Calculated properties

[r²SCAN] Ta1 Ti1 (Cmmm, No. 65): cell volume V = 70.10 Å³, number of formula units Z = 2, volume per atom = 17.53 Å³